{"formula": "Li4AlNbO6", "sg": "C2", "xc": "r²SCAN", "volume of the conventional unit cell (24 atoms) [Å³]": 211.7, "volume per atom [Å³]": 8.820}
{"formula": "Be3Hg2ZnSe6", "sg": "P3m1", "xc": "HSE", "volume of the conventional unit cell (12 atoms) [Å³]": 262.3}
{"formula": "LiV3N4", "sg": "P63/mmc", "xc": "r²SCAN", "volume of the conventional unit cell (16 atoms) [Å³]": 137.4, "volume per atom [Å³]": 8.590}
{"formula": "Pb4SnSe3Te2", "sg": "R3m, no. 160", "xc": "GFN1-xTB (tight binding)", "volume of the conventional unit cell (hexagonal axes, Z = 3) [Å³]": 801.4}
{"formula": "La5Si3", "sg": "I4/mcm", "xc": "r²SCAN", "volume of the conventional unit cell (Z = 4) [Å³]": 903.0}
{"formula": "K2AlInSb2", "sg": "Cm, no. 8", "xc": "mBEEF", "volume of the conventional unit cell [Å³]": 418.2, "number of formula units Z": 2}
{"formula": "RhPd3Sb2", "sg": "Ibam", "xc": "r²SCAN", "volume of the conventional unit cell [Å³]": 426.2, "number of formula units Z": 4, "volume per atom [Å³]": 17.76}
{"formula": "C15H21N2P", "sg": "P-1", "xc": "r2SCAN+rVV10", "volume of the conventional unit cell [Å³]": 716.0, "number of formula units Z": 2, "volume per atom [Å³]": 9.180}